Computed values

Task: estimate the PBEsol+DMFT result for B11 TiAu (P4/nmm).
Answer: electronic heat capacity coefficient γ 2.904 mJ/(mol K²)

Q: What does PBEsol+DMFT give for the (11-20) facet of CrWCN (P3m1) (thickness t = 5.6 Å)?
A: The electronic heat capacity coefficient γ is 8.216 mJ/(mol K²).

Q: What does PBEsol+DMFT give for Ru₂Al₃ (I4/mmm) (uniaxial strain ∥ [100]: -2%)?
A: The electronic heat capacity coefficient γ is 2.990 mJ/(mol K²).

Q: What does PBEsol+DMFT give for Zr₂Rh₃Ni₃ (Pmmm)?
A: The electronic heat capacity coefficient γ is 35.840 mJ/(mol K²).